DFT results

Compound, Symmetry, Functional, Result
LiAg2Ga3O6, C2/m, GGA-PBEsol, unit cell volume (24 atoms) 279.2 Å³
MnBi2FeO6, No. 148, r²SCAN, volume of the conventional unit cell (hexagonal axes) 358.1 Å³; number of atoms in the cell 30